| Formula | Space group | System | Theory | Remark | Result |
|---|---|---|---|---|---|
| post-perovskite CaO3Ru | - | - | r2SCAN | - | percentage change in lattice constant a for a volume change of 1% 0.27; percent change in lattice parameter b per 1% change in volume 0.49; per cent change in c-axis length for a unit-cell volume change of 1 per cent 0.24 |
| Mg2Na14Te9 | P-3 | Li_{Mg} | r2SCAN+rVV10 with HSE06 band edges | further charges may be stable | emission FWHM at 300 K for electron capture in charge state 0 0.42 eV |